When tetragonal CaHfIr2Al in #119 is calculated with DFT-r2SCAN, the energy above hull is 31 meV/atom, the cohesive energy is 6.10 eV/atom, the states at Fermi level is 0.45 per eV per atom, the unenhanced Sommerfeld coefficient is 5.35 mJ/(mol K²), the density is 10.48 g/cm³ and the formation energy with spin-orbit coupling is -0.827 eV/atom.